Computed values

Formula	Symmetry	Case	Theory	Remark	Result
Sr5B3O9F	#8	-	SevenNet-l3i5+D3(BJ) (machine-learned potential)	-	E_form -3.03 eV/atom
SbAs3Te6	P21/m	+1.2% biaxial strain in the (001) plane	GGA-PBEsol	doubtful: it relaxed to a cell whose proportions differ from the given one's by over 8%	calculated Eg (direct) 0.375 eV
potassium dysprosium sulfide (KDyS2)	#166	p-type conduction	HSE06 hybrid DFT	-	Seebeck coefficient α for a doping density of 1e+18/cm³ at room temperature 558 uV/K; Seebeck coefficient α for a doping density of 1e+19/cm³ at room temperature 362 uV/K; Seebeck coefficient α for a doping density of 1e+20/cm³ at room temperature 178 uV/K; Seebeck coefficient α for a doping density of 1e+21/cm³ at room temperature 42 uV/K
Hf3Zr2C2N3	#107	-	HISS	-	density of states within about 0.4 eV of the Fermi energy 0.201 states/eV per atom